Computed values

- Au2ZnAl (C2/m, #12): r2SCAN hyperbolic bandwidth 0.00 eV, absorptive part ε2 of the interband dielectric function averaged from 800 to 2500 nm 34
- BaCu4Si2 (I4/mcm): r2SCAN hyperbolic bandwidth 0.00 eV, absorptive part ε2 of the interband dielectric function averaged from 800 to 2500 nm 16
- Mg3Ga9Al2 (Immm, #71): r2SCAN hyperbolic bandwidth 0.00 eV, absorptive part ε2 of the interband dielectric function averaged from 800 to 2500 nm 76
- Au2GaBi2 (C2/m): r2SCAN hyperbolic bandwidth 0.00 eV, absorptive part ε2 of the interband dielectric function averaged from 800 to 2500 nm 64
- RhZn2 (Pnma, #62): r2SCAN hyperbolic bandwidth 0.00 eV, absorptive part ε2 of the interband dielectric function averaged from 800 to 2500 nm 27
- Zn3Ga2Al3 (Immm, #71): r2SCAN hyperbolic bandwidth 0.00 eV, absorptive part ε2 of the interband dielectric function averaged from 800 to 2500 nm 51
- La2GaGe3 (Fmmm): r2SCAN hyperbolic bandwidth 0.00 eV, absorptive part ε2 of the interband dielectric function averaged from 800 to 2500 nm 42
- SrCaGa2Al2 (P-3m1, #164): r2SCAN hyperbolic bandwidth 0.00 eV, absorptive part ε2 of the interband dielectric function averaged from 800 to 2500 nm 24